Ta₄Nb₄Ru in I4/mmm, tetragonal / r²SCAN / unit cell volume 314.5 Å³ / number of atoms in the cell 18 / volume per atom 17.47 Å³
Ca₃Cu₃Si₄ in Cmcm, orthorhombic / r²SCAN / conventional cell volume (Z = 4) 759.2 Å³
Mg₂RuGa in P6₃/mmc, hexagonal / r²SCAN / unit cell volume 140.1 Å³ / number of atoms in the cell 8
Sr2NBr in R-3m / r2SCAN+rVV10 / cell volume V (hexagonal axes) 289.6 Å³ / number of formula units Z 3 / volume per atom 24.13 Å³
Zr₄CuAs in P4/mcc, tetragonal / PBEsol / cell volume 226.9 Å³ / number of formula units Z 2 / volume per atom 18.91 Å³
InGa₃PSb₃ in Amm2, orthorhombic / PET-MAD-S 1.6 (machine-learned potential) / unit cell volume 451.5 Å³ / number of atoms in the cell 16
Ni₄In₃Sn₃Sb₂ in R3m, rhombohedral / r²SCAN / conventional cell volume (hexagonal axes) 718.7 Å³ / number of formula units Z 3
Ag₂CuPSe₄ in I-4, tetragonal / r2SCAN+D3(BJ) / volume of the conventional unit cell 365.6 Å³ / number of formula units Z 2
FrKAgAuTe₂ in P3m1, trigonal / BEEF-vdW / unit cell volume (Z = 1) 224.0 Å³
In₂Ga₅As₇ in R3m, rhombohedral / HSEsol / volume of the conventional unit cell (hexagonal axes) 999.2 Å³ / number of atoms in the cell 42
ilmenite-type TlSbO₃ / r2SCAN+rVV10 / volume of the unit cell (hexagonal axes) 516.9 Å³ / number of formula units Z 6
H-phase Ti₂AlC / vdW-DF3-opt2 / cell volume V 110.1 Å³ / number of atoms in the cell 8 / volume per atom 13.76 Å³
SrLuCuTe₃ in Cmcm, orthorhombic / r2SCAN+rVV10 / unit cell volume (24 atoms) 685.9 Å³ / volume per atom 28.58 Å³
BaSrLa₂O₄ in P4/mmm, tetragonal / r²SCAN / unit-cell volume 143.7 Å³ / number of formula units Z 1 / volume per atom 17.96 Å³
VCo₃ in I4/mmm, tetragonal / MEAM (force field) (remark: doubtful: it relaxed to a cell whose proportions differ from the given one's by over 8%) / cell volume V 89.38 Å³ / number of formula units Z 2
LiNbO3-type ZnGeO3 in R3c / PBEsol / volume of the conventional unit cell (hexagonal axes) 286.7 Å³ / number of atoms in the cell 30
V₇Cu in I4/mmm, tetragonal / PET-OMAD-S (machine-learned potential) / cell volume V (Z = 2) 204.0 Å³
La3Al in Pm-3m / PBE / conventional cell volume (4 atoms) 123.8 Å³
MgAg₂ in P6₃/mmc, hexagonal / PBE / cell volume (Z = 4) 237.4 Å³
Zn₃Ga₅ in R-3m, rhombohedral / PBEsol / unit cell volume (hexagonal axes) 395.7 Å³ / number of formula units Z 3
Zr30In5CBi18 in P-31m / PBEsol / cell volume V 1197 Å³ / number of formula units Z 1
Ga₇P₂Bi₂Sb₃ in R3m, rhombohedral / r²SCAN / cell volume (hexagonal axes, Z = 3) 1140 Å³
Sr₃ZnGa in Cmcm, orthorhombic / r2SCAN+rVV10 / unit-cell volume (Z = 4) 669.8 Å³
NbPdCu₄ in F-43m, cubic / r²SCAN / unit-cell volume 309.4 Å³ / number of atoms in the cell 24
NaHgBiF6 in P3 / PBEsol / unit cell volume 117.3 Å³ / number of formula units Z 1
molybdenum monoxide in Pm-3m, cubic / r²SCAN / unit cell volume 69.90 Å³ / number of atoms in the cell 6
TaWCr₂C₄ in C2/m, monoclinic / PBEsol / volume of the unit cell (Z = 2) 153.0 Å³
Zr₆NbAu₅ in Cmmm, orthorhombic / r²SCAN / unit cell volume 477.8 Å³ / number of atoms in the cell 24 / volume per atom 19.91 Å³
NbPtS₂Se₂ in Pm, monoclinic / rev-vdW-DF2 / unit-cell volume 122.4 Å³ / number of formula units Z 1
W₂SSeTe₂ in P3m1, trigonal / rev-vdW-DF2 / cell volume V 132.8 Å³ / number of atoms in the cell 6 / volume per atom 22.13 Å³
rock-salt lead sulphide / PBEsol / cell volume V 204.8 Å³ / number of formula units Z 4
BaTa₂S₄ in Pmc2₁, orthorhombic / r²SCAN / unit cell volume 310.0 Å³ / number of atoms in the cell 14 / volume per atom 22.14 Å³